First-principles data

r²SCAN+rVV10 gives tetragonal Mn2CuBe in P4/nmm, No. 129 a net magnetic moment μ of 0.0 μ_B/atom. r²SCAN gives tetragonal zirconium(IV) oxide in P4_2/nmc, No. 137 (under biaxial strain of +2% in the (001) plane) a calculated bandgap of 4.2 eV. As measured, unstrained ZrO2 (tetragonal, P42/nmc) has a band gap of 5.8 eV. HSE06 gives hexagonal CaAgP in P6_3/mmc, No. 194 a calculated minimum vertical gap between the valence and conduction bands of 0.84 eV, a ρ of 4.71 g/cm³ and a formation energy ΔE_cp relative to the most competing phases of 31 meV per atom. PBE0@PBE gives HgZn2S3 in I-4m2 a calculated bandgap of 2.7 eV.